Computed values

r2SCAN run on La2CuZn3 (Fmmm) finished: average Bader volume of La = 23.4 Å^3, average Bader volume of Cu = 21.1 Å^3, average Bader volume of Zn = 21.6 Å^3
r2SCAN+rVV10 run on La2Na3Se6Y (C2/m) finished: average Bader volume of Na = 9.8 Å^3, average Bader volume of La = 21.7 Å^3, average Bader volume of Y = 15.5 Å^3, average Bader volume of Se = 39.5 Å^3
r2SCAN run on Fe5Mn2 (P-1) finished: average Bader volume of Mn = 12.0 Å^3, average Bader volume of Fe = 12.5 Å^3
r2SCAN run on B2PdRh3 (C2/m) finished: average Bader volume of Rh = 14.8 Å^3, average Bader volume of Pd = 15.8 Å^3, average Bader volume of B = 6.4 Å^3
r2SCAN run on Ge2Pd4Sr3 (C2/m) finished: average Bader volume of Sr = 19.9 Å^3, average Bader volume of Pd = 27.0 Å^3, average Bader volume of Ge = 22.7 Å^3
r2SCAN run on Co8Ga (I4/mmm) finished: average Bader volume of Co = 11.0 Å^3, average Bader volume of Ga = 12.0 Å^3
r2SCAN run on RhZn4Ga (C2/c) finished: average Bader volume of Rh = 18.1 Å^3, average Bader volume of Zn = 13.4 Å^3, average Bader volume of Ga = 14.4 Å^3
r2SCAN run on Fe6NiPt12 (R-3) finished: average Bader volume of Fe = 9.9 Å^3, average Bader volume of Ni = 10.4 Å^3, average Bader volume of Pt = 16.9 Å^3